Calculated properties

formula & symmetry & method & remark & magnetic moment per formula unit [μB] \\
\hline
Sc9Bi5O5 & P-1, no. 2 & r²SCAN+rVV10 & - & 0.00 \\
Y2RuAlO6 & Fm-3m, no. 225 & DFT-PBE & another spin order may be lower & 0.92 \\
Ca4MgGe2N6 & Fddd & DFT-r2SCAN & - & 0.00 \\
MnAu4Zn3 & I4/mmm & DFT-r2SCAN & - & 4.28 \\
arsenopyrite-type FeSbS & - & r²SCAN+rVV10 & - & 0.00 \\
LiCrAsI & P3m1, no. 156 & HSEsol & another spin order may be lower & 3.0 \\
SrCuFeB2 & I-4m2, no. 119 & DFT-HSE06 & another spin order may be lower & 2.22 \\
Y6PtO12 & R-3, no. 148 & DFT-r2SCAN & - & 2.00 \\
ZrHf2Ta2Co & I-4m2 & DFT-HSE06 & another spin order may be lower & 1.05 \\
CaSn(CO3)2 & P2_1, no. 4 & DFT-r2SCAN & - & 0.00 \\
IrVO5 & C2/c, no. 15 & r²SCAN+U & - & 0.00 \\
Sr2FeOsO6 & Fm-3m, no. 225 & DFT-PBE & doubtful; other calculations of this phase find no net moment & 6.14 \\
CoPt4Zn & P4/mmm, no. 123 & DFT-PBEsol & - & 2.60 \\
RbPuO3(SeO3) & P1 & r²SCAN+U & - & 1.00 \\
B4CN4 & R-3c, no. 167 & r²SCAN+rVV10 & - & 0.00 \\
Fe2InGe & Fm-3m & mBEEF & not the ground state & 4.39 \\
HFeSe2 & Pnnm, no. 58 & DFT-PBE & another spin order may be lower & 0.92 \\
Cd3I5 & C2/m, no. 12 & r²SCAN+rVV10 & - & 0.00 \\
layered perovskite Sr2RuO4 & I4/mmm & revPBE+D3 & - & 0.00 \\
NaCu2Si2 & I4/mmm, no. 139 & DFT-r2SCAN & - & 0.00 \\
Rb2MnF5Br & I4mm, no. 107 & PBEsol+U & another spin order may be lower & 2.98 \\
LiCrNbO4 & Imma & optB88-vdW & another spin order may be lower & 2.45 \\
YSi5 & R-3m, no. 166 & DFT-r2SCAN & - & 0.00 \\
KBaTa2S6 & P-3, no. 147 & DFT-r2SCAN & - & 0.00 \\
CoNb2O6 & C2/m & PBE0 & other calculations of this phase find no net moment & 3.00 \\
Sr3ZrO5 & P1 & DFT-r2SCAN & - & 0.00 \\
NiS & P42/m & DFT-r2SCAN & - & 0.00 \\
Ba3Cd2Bi2Sb2 & C2/m, no. 12 & r²SCAN+rVV10 & - & 0.00 \\
CrRu & P6_3/mmc, no. 194 & DFT-r2SCAN & - & 0.00 \\
NaVWO6 & R3, no. 146 & DFT-r2SCAN & - & 0.00 \\
SrRhBi & P21/c & DFT-r2SCAN & - & 0.00 \\
Cu2PdCl4 & C2/m, no. 12 & r²SCAN+rVV10 & - & 0.00 \\